PBEsol predicts that Li6Br2I3Cl (space group P1) has a volume of 27.1 Å³/atom.
r2SCAN predicts that SrCaMgSbAs (space group Cmc21) has a band gap Eg neglecting spin-orbit coupling (r2SCAN) of 1.33 eV.
r²SCAN with HSE06 band edges gives a native oxygen interstitial in Sr2Zr7O16 (space group R-3) (in the growth regime where the defect forms most readily) (remark: further charges may be stable) a formation energy (EF = Eg/2) of 0.58 eV.
r2SCAN gives CuCoSnS4 (space group Imma) a Cu rms displacement from equilibrium along a, ⟨u_a²⟩^(1/2), at 298 K of 0.097 angstrom, a root-mean-square displacement of copper atoms along b at 298 K of 0.112 angstrom, an rms thermal displacement of Cu atoms parallel to c at 298 K of 0.101 angstrom, a Co rms displacement from equilibrium along a, ⟨u_a²⟩^(1/2), at 298 K of 0.067 angstrom, a root-mean-square displacement of cobalt atoms along b at 298 K of 0.068 angstrom and an rms thermal displacement of Co atoms parallel to c at 298 K of 0.065 angstrom.
r²SCAN shifted to the HSE06 gap gives Gd2SiO4(CO3) (space group P-1) a refractive index extrapolated to infinite wavelength of 1.77, an electronic part of the relative permittivity (εel) of 3.13, a refractive index at 589 nm of 1.78, a birefringence in the long-wavelength limit of 0.076, a Δn at 589 nm of 0.079 and an Abbe number Vd of 72.
r2SCAN gives alpha-copper(II) orthovanadate (for T = 600 K) a median speed of heat-carrying phonons along the highest-κ direction of 2.1 km/s and a median relaxation time τ of the heat carriers in the direction of maximum thermal conductivity of 1.4 ps.
HSE06 + SOC predicts that n-type carriers in tetragonal yttrium tantalate (space group I41/a) has a Seebeck coefficient S at T = 300 K and doping concentration 1e+18 cm⁻³ of -720 uV/K, a Seebeck coefficient S at T = 300 K and doping concentration 1e+19 cm⁻³ of -522 uV/K, a Seebeck coefficient S at T = 300 K and doping concentration 1e+20 cm⁻³ of -324 uV/K and a Seebeck coefficient S at T = 300 K and doping concentration 1e+21 cm⁻³ of -130 uV/K.
r2SCAN predicts that La5Al2Sn (space group I4/mcm) has a magnetic moment of 0.02 μB/atom.
derived from DFT (r²SCAN) predicts that cubic thulium(III) oxide (remark: 4f levels left out) has a r2SCAN mean-field band gap underlying one-shot GW of 4.63 eV.
r2SCAN gives lanthanum ferrite (space group Imma) a calculated direct band gap of 1.661 eV.
r²SCAN+rVV10 gives Ag2AlGeTe4 (space group Pmn21) a silver 4d density of states at the Fermi energy per eV per silver atom of 0.034, an aluminum 3p density of states at the Fermi energy per eV per aluminum atom of 0.096, a germanium 4s density of states at the Fermi energy per eV per germanium atom of 0.30, a germanium 4p density of states at the Fermi energy per eV per germanium atom of 0.064, a tellurium 5s density of states at the Fermi energy per eV per tellurium atom of 0.013 and a tellurium 5p density of states at the Fermi energy per eV per tellurium atom of 0.25.
r2SCAN gives Cd2OS (space group Cm) a calculated Eg (direct) of 0.56 eV.
r²SCAN + SOC gives n-type carriers in diopside-type CaMgGe2O6 a Seebeck coefficient S at T = 900 K and doping concentration 1e+18 cm⁻³ of -524 uV/K, a Seebeck coefficient S at T = 900 K and doping concentration 1e+19 cm⁻³ of -327 uV/K and a Seebeck coefficient S at T = 900 K and doping concentration 1e+20 cm⁻³ of -148 uV/K.
HSE06 gives N on O's site in SnB2O3F2 (space group P31m) a transition level ε(0/-1) measured from the VBM of 1.47 eV and a transition level ε(0/-1) measured down from the CBM of 4.33 eV.
r²SCAN + SOC gives Zr3Co8Ni (space group R3m) a spin magnetisation of 0.75 T.
r²SCAN+SOC predicts that W3Au (space group Pm-3n) (-0.8% uniaxial strain along [111]) has a volume of 16.0 Å³/atom.
r2SCAN predicts that Sr3AuAl3Si2 (space group P-62m) has an unscreened plasma frequency of 1.93 eV, a vF,rms of 4.78 ×10⁵ m/s, an electrical resistivity times electron MFP of 63.9 ×10⁻¹⁶ Ω m², an ωp,min of 1.93 eV, a plasma frequency along the direction where it is highest of 1.94 eV and a ρλ product along the best axis of 59.0 ×10⁻¹⁶ Ω m².
r2SCAN predicts that amorphous Si82Al10Ba8 oxynitride with 69% N (remark: a learned potential made the glass) has a zero-frequency dielectric constant of 8.469.
r2SCAN gives TaGaC (space group P4/nmm) a volume of 15.1 Å³/atom.
r2SCAN predicts that MnRuP (space group Pnma) has a formation energy from the elements of -0.68 eV atom⁻¹.
SOGGA gives the (010) surface plane of Sc6NiZn5 (space group Cmmm) (20.8 Å thick film) an E_vac − EF of 3.81 eV.
HSE06 predicts that Mn2Br3F (space group C2/m) has a calculated Eg (direct) of 4.36 eV.
PBEsol predicts that a film with its surfaces parallel to the (001) planes of NiAu (with a thickness of about 14 Å) has a magnetic moment of 0.26 μB/atom.
r²SCAN+rVV10 with HSE06 band edges predicts that Zr2InN (0001) (P63/mmc) deposited on Cu3TaSe4 (110) (P-43m) (remark: this method failed a lab check: a barrier's change between two metals on one substrate) has an n-type SBH of 0.79 eV and a p-type SBH of 1.61 eV.
HSE06 predicts that the neutral lutetium vacancy in LuNi4Cd (space group F-43m) (supercell size: 24 atoms) has a density of states N(E) averaged over approximately EF ± 0.4 eV of 0.592 states/eV per atom.
r2SCAN predicts that CaBePF (space group P4/nmm) has a volume of 14.6 Å³/atom.
r2SCAN gives a defect pair of strontium substituting for hafnium and strontium substituting for hafnium in ordered Hf0.5Zr0.5O2 (space group Pc) (chemically ordered alloy) (remark: the host may rearrange around Sr_Hf–Sr_Hf(+1); a lower state of Sr_Hf–Sr_Hf(+1) may be missing; the host may rearrange around Sr_Hf–Sr_Hf(0)) a transition level ε(+1/0) measured from the VBM of 0.11 eV.
HSE06 + SOC predicts that Pt5GaP (space group P4/mmm) has an intrinsic Seebeck coefficient along the a axis at 300 K of 4 uV/K, an intrinsic Seebeck coefficient along the a axis at 600 K of 7 uV/K, an intrinsic Seebeck coefficient along the a axis at 900 K of 9 uV/K, a c-axis Seebeck coefficient αc (undoped, T = 300 K) of -2 uV/K, a c-axis Seebeck coefficient αc (undoped, T = 600 K) of -4 uV/K and a c-axis Seebeck coefficient αc (undoped, T = 900 K) of -8 uV/K.
PBEsol+DMFT at 600 K with a fixed double counting predicts that Ca2NiPdNH (space group Pmmm) (double counting: fixed, bands: pbesol, kelvin: 600) has a smaller of the magnetic-ion shares of the valence and conduction band edge states in DMFT, taken as 0 when no gap exists or a wide band sets it of 0.00 %.
r2SCAN gives O-terminated diamond (111) covered by TaMoN an interfacial energy of -6.99 J/m².
r2SCAN gives Sc2Pd4InSn (space group R-3m) an unscreened Drude plasma energy of 4.88 eV, a lowest principal unscreened plasma frequency of 4.61 eV, a ħω of the lowest plasmon of 12.56 eV, a −ε1/ε2 at 633 nm of 0.62, a solar absorptance αs (opaque) of 43 % and a visible transmittance T_vis at a film thickness of 10 nm of 50 %.
r²SCAN+rVV10 gives glassy Te0.66Sb0.34 (remark: a learned potential made the glass) a specific heat capacity in the harmonic approximation at 100 K of 0.170 kJ/(kg K), a specific heat capacity in the harmonic approximation at 150 K of 0.185 kJ/(kg K), a specific heat capacity in the harmonic approximation at 200 K of 0.190 kJ/(kg K), a specific heat capacity in the harmonic approximation at 250 K of 0.193 kJ/(kg K), a specific heat capacity in the harmonic approximation at 300 K of 0.195 kJ/(kg K) and a specific heat capacity in the harmonic approximation at 400 K of 0.196 kJ/(kg K).